Calculated properties

With VASP (PBEsol with hybrid band edges), we obtain for Be-doped GaAs (10^18.85 cm⁻³) grown at 800 °C with an anion share of 0.5 (remark: in holes, at the solubility limit) a log10 of the doping limit per cm³ of 19.95.
With DFT-PBEsol, we obtain for RbLiMgF4 (P4/mmm) a lattice constant a of 3.897 Å, a lattice constant c of 6.858 Å, a density of 3.073 g/cm³ and a mean distance to the nearest neighbour of 2.114 Å.
Calculations on RhCuZn₂ (Fm3̄m) with DFT-r2SCAN yield an energy of formation of -0.31 eV per atom.
Calculations on CaNiPt3O8 (R-3m) with PBEsol+DMFT at 600 K yield a magnetic ions' share of the states at the poorer edge of that gap of 0.0 %.